BaV₂SnO₆ [P4/mmm, #123]
functional: r2SCAN+rVV10
remark: another spin order may be lower
total magnetic moment: 2.00 μB/formula unit

Mn₄Fe₈CoNi₃ [I4mm, #107]
functional: GGA-PBEsol
remark: another spin order may be lower
net moment: 30.69 μB/formula unit

K₃Ca₂PuO₆ [C2/m, #12]
functional: r²SCAN
net magnetic moment: 0.00 μB per formula unit

Y6WBi2 [P-62m]
functional: r2SCAN+rVV10
net magnetic moment: 0.66 μB/formula unit

Fe₅Pt [Cmmm, #65]
functional: GGA-PBEsol
total spin moment: 13.62 μB per formula unit

Lu₂V₂O₇ [P1̄, #2]
functional: r2SCAN+U
magnetic moment: 2.00 μB per formula unit

BiFeSbO6 [P312]
functional: r2SCAN+U
magnetic moment: 4.25 μB per formula unit

Ca₂(PO₄)I [P2₁/c, #14]
functional: r²SCAN
net magnetic moment: 0.00 μB per formula unit

Ta₉C₃H₈ [P3m1, #156]
functional: r²SCAN
total magnetic moment per formula unit: 0.00 μB

Bi₂MnO₄ [P2₁, #4]
functional: r2SCAN+rVV10
magnetic moment: 0.00 μB/formula unit

Fe5Ge2 [R-3m]
functional: r²SCAN
total magnetic moment: 12.26 μB/formula unit

Ba₂AgO₂Cl [R3̄m, #166]
functional: r2SCAN+rVV10
magnetic moment: 0.00 μB/formula unit

SrSmAlO4 [Cmcm]
functional: r²SCAN
remark: 4f moments left out
magnetic moment: 0.00 μB/formula unit

CrV₂O₆ [Pc, #7]
functional: r2SCAN+U
total spin moment: 4.00 μB/formula unit

Na3Ga3WO6(AsO4)2 [P321]
functional: r²SCAN
net magnetic moment: 0.00 μB/formula unit

Be3O(P2O7) [R3m]
functional: r2SCAN+rVV10
magnetic moment: 0.00 μB per formula unit

BaYCuS₃ [Cmcm, #63]
functional: r²SCAN
magnetic moment: 0.00 μB/formula unit

Ga₅As₃S₃ [Pna2₁, #33]
functional: r2SCAN+rVV10
magnetic moment per formula unit: 0.00 μB

infinite-layer SrFeO₂
functional: r2SCAN+U
total magnetic moment: 0.00 μB per formula unit

TlPbTe₂Cl₂ [Cmcm, #63]
functional: r2SCAN+rVV10
total magnetic moment per formula unit: 0.00 μB

PuIn3 [Pm-3m]
functional: HSE12s
remark: not the ground state; doubtful
total spin moment: 5.32 μB/formula unit

CoReN₂ [P6̄m2, #187]
functional: r²SCAN
remark: the magnetic order is undecided
magnetic moment: 2.01 μB/formula unit

AgCuAl₂Se₄ [I4̄2m, #121]
functional: HSE
magnetic moment: 0.00 μB/formula unit

Cu₂HgSiTe₃Se [Cm, #8]
functional: r2SCAN+rVV10
M_tot: 0.00 μB per formula unit

ZrFe₄P₂ [P4₂/mnm, #136]
functional: r²SCAN
magnetic moment: 9.35 μB/formula unit

FeNbO4 [Pnc2]
functional: TPSS
remark: not the ground state
magnetic moment per formula unit: 5.00 μB

BaYO(BO₃) [C2/m, #12]
functional: r²SCAN
net magnetic moment: 0.00 μB per formula unit

Zn₇PdSb₁₆F₆₄ [C2/m, #12]
functional: rev-vdW-DF2
total spin moment: 0.00 μB/formula unit

ZrCoPtIn [F4̄3m, #216]
functional: r²SCAN
total spin moment per formula unit: 0.00 μB

Mo₄ReS₉Te [Cm, #8]
functional: HSE06+D3(BJ)
remark: doubtful: the cells may be in different spin or electronic states, so their differences needn't come from the stated change; another spin order may be lower
total magnetic moment: 0.97 μB per formula unit

Y₆FeBi₂ [P6̄2m, #189]
functional: GGA-PBEsol
total magnetic moment per formula unit: 0.45 μB

NbV₂Rh₃ [P4/mmm, #123]
functional: r²SCAN
total magnetic moment: 0.00 μB/formula unit